| Formula | Space group | Theory | Remark | Result |
|---|---|---|---|---|
| B2 Ca1 Ge1 O6 | R$\bar{3}$ | HSE06 | - | min[E$_{CB2}$(k) − E$_{CB1}$(k)] for k near the CBM (HSE06, up to 5 eV) 2.16 eV |
| O4 Rb4 Ru1 | C2/m | MACE-MPA-0 (machine-learned potential) | without LO-TO splitting | highest Γ-point phonon frequency 599 cm⁻¹ |
| 36.6Al$_{2}$O$_{3}$-47.3ZrO$_{2}$-16La$_{2}$O$_{3}$ glass (mol%) | - | r2SCAN+rVV10 | a learned potential made the glass | harmonic heat capacity at 100 K 0.186 J/(g K); harmonic heat capacity at 150 K 0.292 J/(g K); harmonic heat capacity at 200 K 0.378 J/(g K); harmonic heat capacity at 250 K 0.444 J/(g K); harmonic heat capacity at room temperature 0.493 J/(g K); harmonic heat capacity at 400 K 0.559 J/(g K) |
| Ag1 Al1 F5 | Immm | r²SCAN | - | conduction-band density-of-states effective mass 9.7 m₀; 300 K effective density of conduction-band states N$_{C}$ 7.5e+20 per cm³; hole effective mass 3.4 m₀; DOS effective mass m*$_{DOS}$ (holes) 8.9 m₀; effective density of states at the valence band edge at room temperature 6.7e+20 per cm³; energy separation to the next valence band of the same spin 0.40 eV |